Calculated properties

Crystal  Symmetry  Case  Theory  Remark  Result
K3(CO3)F  R-3c  holmium on the potassium site  DD-RSH-CAM  further charges may be stable; 4f levels left out  (2+/0) thermodynamic transition level above the valence band edge 6.98 eV; (2+/0) thermodynamic transition level below the conduction band edge 2.27 eV
AcCl3 (actinium(III) chloride)  P6_3/m  actinium monovacancy  HSE06  -  (3+/+) thermodynamic transition level above the valence band edge 0.52 eV; (3+/+) thermodynamic transition level below the conduction band edge 5.85 eV; (+/−) thermodynamic transition level above the valence band edge 1.38 eV; (+/−) thermodynamic transition level below the conduction band edge 4.99 eV; (−/3−) thermodynamic transition level above the valence band edge 2.01 eV; (−/3−) thermodynamic transition level below the conduction band edge 4.36 eV
In2(CN2)3  R-3c  nitrogen-on-indium antisite defect  DD-RSH-CAM  further charges may be stable  (2+/0) thermodynamic transition level above the valence band edge 0.99 eV; (2+/0) thermodynamic transition level below the conduction band edge 3.70 eV; (0/−) thermodynamic transition level above the valence band edge 2.67 eV; (0/−) thermodynamic transition level below the conduction band edge 2.02 eV; (−/2−) thermodynamic transition level above the valence band edge 3.96 eV; (−/2−) thermodynamic transition level below the conduction band edge 0.73 eV
BaAl2O(BO3)2  R32  silicon on the aluminum site  r²SCAN with HSE06 band edges  -  (+/0) thermodynamic transition level above the valence band edge 4.99 eV; (+/0) thermodynamic transition level below the conduction band edge 1.39 eV
La2GeI2  R-3m  nitrogen on the germanium site  HSE06  -  (+/0) thermodynamic transition level above the valence band edge 0.68 eV; (+/0) thermodynamic transition level below the conduction band edge 0.02 eV
Ag3Cu3P2S8  P1  manganese on the copper site, on the 1a site, fractional coordinates 0.49, 0.86, 0.75  r²SCAN with HSE06 band edges  -  (+/0) thermodynamic transition level above the valence band edge 1.62 eV; (+/0) thermodynamic transition level below the conduction band edge 0.71 eV; (0/2−) thermodynamic transition level above the valence band edge 2.17 eV; (0/2−) thermodynamic transition level below the conduction band edge 0.16 eV
Ruddlesden-Popper SrLa2Al2O7  I4/mmm  lanthanum-on-strontium antisite defect  r²SCAN with HSE06 band edges  further charges may be stable  (+/0) thermodynamic transition level above the valence band edge 4.35 eV; (+/0) thermodynamic transition level below the conduction band edge 0.02 eV
amorphous TiO2  -  interstitial Fe, mean over sites  r2SCAN  the same calculation in HSE06 failed its lab check; a learned potential made the glass  (4+/3+) thermodynamic transition level above the valence band edge 0.71 eV; (3+/2+) thermodynamic transition level above the valence band edge 1.83 eV; (2+/+) thermodynamic transition level above the valence band edge 2.77 eV; (+/0) thermodynamic transition level above the valence band edge 2.95 eV
AgMg2InTe4  I-42m  Ag vacancy  HSE06  further charges may be stable  (0/−) thermodynamic transition level above the valence band edge 0.15 eV; (0/−) thermodynamic transition level below the conduction band edge 1.91 eV
rutile tin(IV) oxide  -  interstitial lithium  r²SCAN with HSE06 band edges  -  (+/0) thermodynamic transition level above the valence band edge 2.82 eV; (+/0) thermodynamic transition level below the conduction band edge 0.03 eV
LiCaYBr6  P-31c  magnesium on the lithium site  r²SCAN+rVV10 with HSE06 band edges  further charges may be stable  (+/0) thermodynamic transition level above the valence band edge 4.31 eV; (+/0) thermodynamic transition level below the conduction band edge 0.91 eV
SrCa5O6  C2/m  Ca vacancy, site 4g at 0 0.33 0  HSE06  -  (2+/+) thermodynamic transition level above the valence band edge 0.44 eV; (2+/+) thermodynamic transition level below the conduction band edge 4.75 eV; (+/−) thermodynamic transition level above the valence band edge 0.50 eV; (+/−) thermodynamic transition level below the conduction band edge 4.70 eV; (−/2−) thermodynamic transition level above the valence band edge 0.88 eV; (−/2−) thermodynamic transition level below the conduction band edge 4.32 eV
monoclinic arsenic(III) selenide  P2_1/c  interstitial arsenic  DD-RSH-CAM  further charges may be stable  (3+/2+) thermodynamic transition level above the valence band edge 0.45 eV; (3+/2+) thermodynamic transition level below the conduction band edge 1.80 eV; (2+/+) thermodynamic transition level above the valence band edge 0.54 eV; (2+/+) thermodynamic transition level below the conduction band edge 1.70 eV
half-Heusler TbPtSb  -  nitrogen on the antimony site  r²SCAN with HSE06 band edges  4f levels left out  (0/−) thermodynamic transition level above the valence band edge 0.24 eV; (0/−) thermodynamic transition level below the conduction band edge 0.58 eV
orthorhombic Sr2ScGaO5  -  lanthanum on the strontium site  r²SCAN with HSE06 band edges  -  (+/−) thermodynamic transition level above the valence band edge 3.80 eV; (+/−) thermodynamic transition level below the conduction band edge 0.71 eV
PtN2S2  C2/m  silicon on the nitrogen site  DD-RSH-CAM  -  (3+/+) thermodynamic transition level above the valence band edge 0.09 eV; (3+/+) thermodynamic transition level below the conduction band edge 3.00 eV; (+/0) thermodynamic transition level above the valence band edge 2.07 eV; (+/0) thermodynamic transition level below the conduction band edge 1.01 eV; (0/−) thermodynamic transition level above the valence band edge 2.36 eV; (0/−) thermodynamic transition level below the conduction band edge 0.73 eV